DFT results

- monoclinic Ca5As4P4 [C2/m]: r²SCAN constant-volume heat capacity at 50 K 77 J/(mol K), constant-volume heat capacity at 100 K 183 J/(mol K), constant-volume heat capacity at 200 K 269 J/(mol K), constant-volume heat capacity at 298 K 296 J/(mol K), constant-volume heat capacity at 600 K 317 J/(mol K), constant-volume heat capacity at 1000 K 321 J/(mol K)
- monoclinic TiWO3 [C2/m], (100)-oriented surface, 10.4 Å thick film: PBEsol+DMFT electronic specific heat coefficient Cel/T 6.150 mJ/(mol K²)
- tetragonal CaNiAl3 [I4mm]: r²SCAN distance to the convex hull 106 meV per atom, cohesive energy 3.89 eV per atom, density of states at the Fermi level 0.45 per eV per atom, Sommerfeld parameter γ from the bare DOS at EF 5.35 mJ/(mol K²), theoretical density 3.24 g/cm^3
- monoclinic Cu2SbF8 [C2/m]: r²SCAN distance to the convex hull 83 meV per atom, cohesive energy 3.62 eV per atom, density of states at the Fermi level 0.16 per eV per atom, Sommerfeld parameter γ from the bare DOS at EF 4.2 mJ/(mol K²), theoretical density 4.61 g/cm^3, spin-orbit-corrected formation energy per atom -2.040 eV per atom
- cubic HfGa7 [Fm-3m]: r²SCAN distance to the convex hull 133 meV per atom, cohesive energy 3.35 eV per atom, density of states at the Fermi level 0.38 per eV per atom, Sommerfeld parameter γ from the bare DOS at EF 7.12 mJ/(mol K²), theoretical density 7.96 g/cm^3, spin-orbit-corrected formation energy per atom -0.072 eV per atom
- tetragonal Ni7GeAs2 [I4/mmm]: r²SCAN distance to the convex hull 22 meV per atom, cohesive energy 4.44 eV per atom, density of states at the Fermi level 0.39 per eV per atom, Sommerfeld parameter γ from the bare DOS at EF 9.2 mJ/(mol K²), theoretical density 8.54 g/cm^3
- monoclinic La6P3SeS2 [C2/m]: r²SCAN+rVV10 distance to the convex hull 3 meV per atom, cohesive energy 5.91 eV per atom, density of states at the Fermi level 0.37 per eV per atom, Sommerfeld parameter γ from the bare DOS at EF 10.4 mJ/(mol K²), theoretical density 5.49 g/cm^3
- S-phase MgCuAl2: r²SCAN lattice vibrational entropy at 50 K 5.6 J/(mol K), lattice vibrational entropy at 100 K 27.2 J/(mol K), lattice vibrational entropy at 200 K 73.2 J/(mol K), lattice vibrational entropy at 298 K 107.6 J/(mol K), lattice vibrational entropy at 600 K 174.0 J/(mol K), lattice vibrational entropy at 1000 K 224.0 J/(mol K)
- Ti5As2 [Pmc21]: PET-OMat, harmonic, at constant volume, on a structure that the potential relaxed and DFT didn't constant-volume heat capacity CV at 298 K (MLIP, harmonic approximation) 159.6 J/(mol K)
- monoclinic CaTaF7 [P2_1/m]: r²SCAN lattice vibrational entropy at 50 K 19.8 J/(mol K), lattice vibrational entropy at 100 K 61.2 J/(mol K), lattice vibrational entropy at 200 K 144.0 J/(mol K), lattice vibrational entropy at 298 K 211.5 J/(mol K), lattice vibrational entropy at 600 K 351.9 J/(mol K), lattice vibrational entropy at 1000 K 462.6 J/(mol K)
- ScMnSi, (100)-cut slab, thickness: approx. 8 Å, indexing: ordered cell, substitution: Fe for outermost Mn: PBEsol+DMFT electronic specific heat coefficient Cel/T 35.43 mJ/(mol K²)
- rhombohedral Hf2ZrNbN4 [R-3m], (11-20)-oriented surface, 7.9 Å thick film: PBEsol+DMFT electronic specific heat coefficient Cel/T 9.944 mJ/(mol K²)
- tetragonal Ca2Pt3ZnSn4 [P-4m2]: r²SCAN distance to the convex hull 80 meV per atom, cohesive energy 4.27 eV per atom, density of states at the Fermi level 0.42 per eV per atom, Sommerfeld parameter γ from the bare DOS at EF 9.9 mJ/(mol K²), theoretical density 8.96 g/cm^3, spin-orbit-corrected formation energy per atom -0.675 eV per atom
- half-Heusler TiNiGe: PET-OMAD-S (machine-learned potential) lowest Γ-point phonon frequency excluding acoustic modes (imaginary reported as negative) 241.3 cm^-1, αV/3 (300 K) 8.681 ×10⁻⁶ K⁻¹, macroscopic Grüneisen parameter at room temperature 1.492, heat capacity at room temperature under constant pressure 68.67 J/(mol K), entropy (298.15 K) 78.54 J/(mol K)
- amorphous Mo40Al23Y20Zr17: r²SCAN (remark: a learned potential made the glass) density of states at the Fermi level 0.79 per eV per atom, noninteracting Sommerfeld coefficient 2.3 ×10⁻⁴ k_B/K per atom
- a-(La2O3)0.63(Nb2O5)0.37: r²SCAN+rVV10 (remark: a learned potential made the glass) phonon contribution to the entropy at room temperature 2.81 k_B per atom, zero-point energy (ZPE) 59.4 meV per atom